Calculated properties

Compound & Symmetry & System & Method & Outer atoms move out from slab middle (Br) [Å] \\
\hline
CsAlBr4 & Pnma & (100) surface, ending in Br over Cs & r²SCAN+rVV10 & 0.06 \\